Simulation summary

Within r2SCAN+SOC, p-type transport in monoclinic WO3 (P2_1/c) is found to have a Seebeck coefficient at 900 K (doping 1e+18 per cm³) of 865 μV/K, a Seebeck coefficient at 900 K (doping 1e+19 per cm³) of 667 μV/K, a Seebeck coefficient at 900 K (doping 1e+20 per cm³) of 469 μV/K and a Seebeck coefficient at 900 K (doping 1e+21 per cm³) of 272 μV/K. C12H18N2Zn (P-1) was studied in r2SCAN+rVV10, where its mean electron mass equals 7.60 m_e. Within r²SCAN, Ni2ZrHf2 (P4/mbm) is found to have an absorption of a small sphere in water (400 to 700 nm) of 18 μm²/μm³ and an absorption of a small sphere in water (700 to 1350 nm) of 3.9 μm²/μm³. Ti6ON (P-31c) was studied in r²SCAN, where its bulk modulus equals 166 GPa. Within r²SCAN, Zn2Sr3 (P4/mbm) is found to have an elastic constant (C11) of 34.9 GPa, an elastic constant (C12) of 9.9 GPa, an elastic constant (C13) of 21.8 GPa, an elastic constant (C33) of 25.4 GPa, an elastic constant (C44) of 15.1 GPa and an elastic constant (C66) of 11.7 GPa. Within r²SCAN, Ga4PtNi3 (R3) is found to have an energy of formation of -0.46 eV/atom. Within r2SCAN+rVV10 with HSE06 band edges, interstitial H in Pb2O3 (R-3) (in equilibrium with the phases into which the crystal would decompose) (remark: further charges may be stable) is found to have a formation energy with Fermi level in mid gap of 0.68 eV. Within HISS, Mn2SiSe4 (Cmmm) is found to have a largest spin moment on one atom of 4.585 μB. Within r²SCAN, Al4Fe5Gd (Pmmm) is found to have a density of 6.26 g/cm³, an energy above competing phases of 246 meV/atom, a cohesive energy of 4.24 eV/atom and a states at Fermi level of 0.63 per eV per atom. AuNiRb2O4 (Cm) was studied in HSE06, where its calculated band gap equals 2.68 eV. WTiRb2N4 (I-4) was studied in PBEsol+DMFT, where its largest lasting moment of a d shell in the paramagnet equals 0.000 μB and its largest instantaneous moment of a d shell equals 1.333 μB. Co2La3Ge4 (C2/m) was studied in r²SCAN, where its elastic constant (C44) equals 37.4 GPa, its elastic constant (C55) equals 40.8 GPa, its elastic constant (C66) equals 58.1 GPa, its elastic constant (C15) equals 11.2 GPa, its elastic constant (C25) equals 3.9 GPa and its elastic constant (C35) equals -3.5 GPa. ZrHfGeC (P-6m2) was studied in r²SCAN, where its bulk modulus equals 159 GPa. Within r²SCAN, Pr2Fe2Si2C (C2/m) (remark: With all its spins parallel, the crystal lies 77 meV per spin above this order in r2SCAN, which is far less than in the model. So its spins don't follow the model, and none of these values can be relied on) is found to have a Curie Weiss temperature without 4f moments of -909 K. Within r²SCAN, LaCu3S3 (P-31m) is found to have a gap slope with pressure of -10.2 meV/GPa, a calculated gap slope with log volume of 0.83 eV, a calculated least direct gap slope with log volume of -1.30 eV and a hydrostatic bulk modulus of 81.2 GPa. CaZrN2 (R-3m) was studied in HSE06, where its calculated least direct gap equals 2.13 eV and its calculated band gap with spin-orbit coupling equals 1.38 eV. USc2Rb3S6 (C2/m) was studied in r2SCAN+rVV10, where its electrons per atom (filled shells, Rb 4p) equals 6.0, its band centre from the valence band top (filled shells, Rb 4p) equals -12.51 eV, its electrons per atom (filled shells, Sc 3d) equals 1.5, its electrons per atom (filled shells, U 6d) equals 2.1, its electrons per atom (filled shells, U 5f) equals 2.9 and its band centre from the valence band top (filled shells, U 5f) equals -0.30 eV. Cd6S5Te (P3m1) was studied in Stillinger-Weber (force field), where its volume equals 26.2 Å³/atom. Within r2SCAN+SOC, p-type transport in ordered Sb2Se1.5S1.5 (Pmc2_1) (remark: The undoped crystal's own electrons and holes change the coefficient by 10 μV/K or more up to 10¹⁸ per cm³ at 900 K, and the second set's often at heavier doping and lower temperature too. Those values hang on the gap, and on giving electrons and holes the same relaxation time. r2SCAN usually makes a gap too narrow. HSE06 gives these bands a gap of 1.40 eV) is found to have a Seebeck coefficient at 300 K (doping 1e+18 per cm³) of 607 μV/K, a Seebeck coefficient at 300 K (doping 1e+19 per cm³) of 409 μV/K, a Seebeck coefficient at 300 K (doping 1e+20 per cm³) of 215 μV/K and a Seebeck coefficient at 300 K (doping 1e+21 per cm³) of 51 μV/K. CS2 (Pbcn) was studied in HSE06+D3 (remark: doubtful), where its mean electron mass equals 1.52 m_e. Within HSE06, a W–vacancy defect pair (WHf–VO) in ordered Hf0.5Zr0.5O2 (Pc) (ordered alloy) (remark: shallow levels aren't counted) is found to have a highest stable charge of 4 e. Na4CrO5 (I4) was studied in r2SCAN shifted to the HSE06 gap, where its refractive index at long wavelengths equals 2.06, its electronic permittivity equals 4.24, its refractive index at 589 nm equals 2.23, its birefringence at long wavelengths equals 0.294, its birefringence at 589 nm equals 0.418 and its onset of direct absorption at 1 per μm equals 2.63 eV. SnAgSiSe4 (I-4) was studied in r2SCAN+rVV10, where its states at Fermi level with spin-orbit coupling equals 0.47 per eV per atom. Fe2Cu4Y2Sr4O15 (Fmmm) was studied in r2SCAN+U, where its energy of formation equals -2.26 eV/atom.